DFT results

PBEsol+DMFT predicts that CaRhP [P63/mmc] has a Sommerfeld coefficient of 4.650 mJ/(mol K²). PBEsol+DMFT gives Fe3Pb2Ge [P-6m2] a Sommerfeld coefficient of 182.82 mJ/(mol K²).